1. Sn2Sb2Te3S2 [Cm]: r²SCAN unit cell volume 572.7 Å³, number of atoms in the cell 18